r²SCAN predicts that Y₆RhS₅ (space group C2/m, no. 12) has an unscreened Drude plasma frequency ħω_p of 2.35 eV, a lowest principal unscreened plasma frequency of 2.17 eV, a lowest plasmon energy ħω_pl of 12.68 eV, a Q_LSP (−ε′/ε″) at 633 nm of 0.33, a solar energy absorption of an opaque layer of 52 % and a T_lum (film thickness 10 nm) of 52 %.

r²SCAN predicts that La4RhIr2 (space group C2/m) has an unscreened Drude plasma frequency ħω_p of 3.47 eV, a lowest principal unscreened plasma frequency of 3.28 eV, a lowest plasmon energy ħω_pl of 11.02 eV, a solar energy absorption of an opaque layer of 50 %, a T_lum (film thickness 10 nm) of 30 % and an energy width ΔE of the hyperbolic window of 0.00 eV.